CuNi3O4 (Cmmm, #65), temp. 600 K / r2SCAN+U / phonon frequency at which cumulative κ_lat reaches 50% of the total: 79 cm^-1 / phonon frequency at which cumulative κ_lat reaches 90% of the total: 234 cm^-1
Ge3Sn (P-4m2, #115), temp. 600 K / r²SCAN / phonon frequency at which cumulative κ_lat reaches 50% of the total: 46 cm^-1 / phonon frequency at which cumulative κ_lat reaches 90% of the total: 110 cm^-1
In2MgS4 (I-42m, #121), temp. 600 K / r2SCAN+rVV10 / phonon frequency at which cumulative κ_lat reaches 50% of the total: 42 cm^-1 / phonon frequency at which cumulative κ_lat reaches 90% of the total: 80 cm^-1
Br2Yb (Pbcn, #60), temp. 300 K / r2SCAN+rVV10 / phonon frequency at which cumulative κ_lat reaches 50% of the total: 22 cm^-1 / phonon frequency at which cumulative κ_lat reaches 90% of the total: 83 cm^-1
Ca2SSe (P4/mmm, #123), temp. 600 K / r²SCAN / phonon frequency at which cumulative κ_lat reaches 50% of the total: 76 cm^-1 / phonon frequency at which cumulative κ_lat reaches 90% of the total: 155 cm^-1
AuI4O12Rb (C2, #5), temp. 300 K / r²SCAN / phonon frequency at which cumulative κ_lat reaches 50% of the total: 30 cm^-1 / phonon frequency at which cumulative κ_lat reaches 90% of the total: 158 cm^-1
Au2BaS4Si (I222, #23), temp. 600 K / r2SCAN+rVV10 / phonon frequency at which cumulative κ_lat reaches 50% of the total: 31 cm^-1 / phonon frequency at which cumulative κ_lat reaches 90% of the total: 74 cm^-1
Mn4Nb2O9 (P-3c1, #165), temp. 600 K / r2SCAN+U / phonon frequency at which cumulative κ_lat reaches 50% of the total: 64 cm^-1 / phonon frequency at which cumulative κ_lat reaches 90% of the total: 179 cm^-1
G-La2O7Si2 (P21/c, #14), temp. 300 K / r²SCAN / phonon frequency at which cumulative κ_lat reaches 50% of the total: 49 cm^-1 / phonon frequency at which cumulative κ_lat reaches 90% of the total: 310 cm^-1
FeIrMgO6 (P-31c, #163), temp. 300 K / r2SCAN+U / phonon frequency at which cumulative κ_lat reaches 50% of the total: 65 cm^-1 / phonon frequency at which cumulative κ_lat reaches 90% of the total: 181 cm^-1
4H-CSi, temp. 300 K / r²SCAN / phonon frequency at which cumulative κ_lat reaches 50% of the total: 175 cm^-1 / phonon frequency at which cumulative κ_lat reaches 90% of the total: 362 cm^-1
columbite-type NiO6V2, temp. 600 K / r2SCAN+U / phonon frequency at which cumulative κ_lat reaches 50% of the total: 82 cm^-1 / phonon frequency at which cumulative κ_lat reaches 90% of the total: 254 cm^-1